Calculated properties

At the r²SCAN + spin-orbit coupling level, Mg2Ga2Se5 [P-3m1, #164] (remark: The undoped crystal's own electrons and holes change the coefficient by 10 μV/K or more up to 10¹⁸ per cm³ at 900 K, and the second set's often at heavier doping and lower temperature too. Those values hang on the gap, and on giving electrons and holes the same relaxation time. r2SCAN usually makes a gap too narrow. HSE06 gives these bands a gap of 1.24 eV) shows an intrinsic carrier density at 600 K of 7.3e+15 cm⁻³ and an intrinsic carrier density at 900 K of 2.2e+17 cm⁻³.